DFT results

MnBi2GeS6 [R3], neutral manganese on the bismuth site (Mn_Bi) (site 2 of 2), 30-atom cell; DFT (r2SCAN) (remark: not the ground state; doubtful: the cells may differ in a second way, such as a distortion that only some of them made, so their differences needn't come from the stated change); mean outward shift of the defect site's first shell of neighbours: -0.223 Å; largest shift of a host atom: 0.392 Å
Fe2Ni2Ga [R-3m]; DFT (r2SCAN); electrons per atom (filled shells, Ga 4p): 2.9; band centre from the Fermi level (filled shells, Ga 4p): -4.21 eV